First-principles data

[r2SCAN+rVV10] Sr8N4S (F-43m): F_vib(50 K) = 33 meV/atom, F_vib(100 K) = 29 meV/atom, F_vib(200 K) = 10 meV/atom, F_vib(298 K) = -20 meV/atom, F_vib(600 K) = -154 meV/atom, F_vib(1000 K) = -390 meV/atom
[r2SCAN meta-GGA] PbHgTc2O8 (R-3m): calculated smallest valence-to-conduction band separation at the same k-point = 0.99 eV, calculated band gap with SOC = 0.79 eV
[r2SCAN with HSE06 band edges] LuBiO3 (No. 15), V(O), on the 8f position with (x, y, z) = (0.15, 0.04, 0.83) (remark: further charges may be stable): PL FWHM (300 K, hole capture, initial charge 0) = 0.57 eV
[r2SCAN meta-GGA] olivine-type Cd2GeO4: calculated smallest valence-to-conduction band separation at the same k-point = 1.70 eV
[PBEsol with the coupling to phonons] rocksalt ScSe: Sommerfeld constant γ = 5.32 mJ/(mol K²)
[r2SCAN+rVV10] Ba5ReN5 (No. 12): Re-site Vzz = -4.25 ×10²¹ V/m², Re-site field-gradient asymmetry parameter = 0.63, abs(CQ) for Re = 199 MHz, highest NQR transition frequency for Re = 56.1 MHz
[PET-OMAD-S+D3(BJ) (machine-learned potential)] Cs2TiIBr4Cl (No. 107): cell volume per atom = 31.2 Å3/atom
[r2SCAN+rVV10 shifted to the HSE06 gap] CdOH (C2/m): calculated excess of the optical onset over the energy gap = 1.85 eV, photon energy at which the direct absorption coefficient reaches 10 μm⁻¹ = 3.25 eV, α_dir(589 nm) = 0.00 per μm, ideal PCE at 0.5 μm absorber thickness (direct transitions only) = 1.6 %
[r2SCAN+rVV10 with HSE06 band edges] cubic CdS(110)/Ba2CaWO6(112) interface: barrier height for holes going from CdS to Ba2CaWO6 = 1.46 eV, barrier height for electrons going from Ba2CaWO6 to CdS = -0.67 eV
[r2SCAN meta-GGA] KPa2ScP4 (No. 166), (0001) surface, alternative termination: surface formation energy = 0.81 J/m^2
[r2SCAN meta-GGA] KGaP4O12 (C2/m): P 3p orbital occupancy per atom = 1.1, band center ε_3p − E_VBM of occupied P states = -5.98 eV, O 2p orbital occupancy per atom = 5.0, band center ε_2p − E_VBM of occupied O states = -3.20 eV
[HSE06 hybrid DFT] melt-quenched amorphous O45.45Si36.36N18.18, Zr(Si), mean value for the sites sampled (remark: this method failed its lab check in oxides; a learned potential made the glass; HSE06 spreads holes too much in silica; the carrier often lies away from the defect): (+1/0) CTL above the VBM = 0.24 eV, (+1/0) CTL below the CBM = 5.21 eV, (0/−1) CTL above the VBM = 4.56 eV, (0/−1) CTL below the CBM = 0.90 eV
[r2SCAN meta-GGA] Li3NbO4 (No. 13), for T = 300 K: cubic anharmonic force as a percentage of the harmonic force at classical thermal displacements = 16, percentage share of four-phonon interactions in the scattering of heat-conducting phonons = 13, coherences' conductivity κC as a percentage of total lattice thermal conductivity = 20
[r2SCAN meta-GGA] IrP3O9 (No. 9): K/G = 1.80, longitudinal sound velocity = 5.33 km s⁻¹, vt = 3.01 km s⁻¹, average sound speed v_avg = 3.35 km s⁻¹, θ_Debye = 432 K, minimum phonon thermal conductivity = 1.2 W m-1 K-1
[r2SCAN meta-GGA] ZnGe0.875Si0.125P2 (No. 122), configurationally random alloy: cell volume per atom = 19.8 Å3/atom
[r2SCAN meta-GGA] SrCu2O3 (No. 65), +3.6% shear, axes [001] and [010]: average nearest-neighbor distance ⟨dNN⟩ = 2.014 Å, d_min(O–first shell) = 1.895 Å, longest O–neighbour distance in the first coordination sphere = 1.967 Å